Simulation summary

1. LaPt$_3$Si (P4mm, #99): r2SCAN meta-GGA E$_{hull}$ 0.0 meV atom⁻¹, cohesive energy 6.30 eV atom⁻¹, density of states at the Fermi energy 0.62 per eV per atom, Sommerfeld constant without mass enhancement 7.35 mJ/(mol K²), density ρ 13.33 g/cm^3, formation energy per atom including spin-orbit coupling -1.141 eV atom⁻¹ [experimental value: Sommerfeld coefficient = 9 mJ/(mol K²) (specific heat)]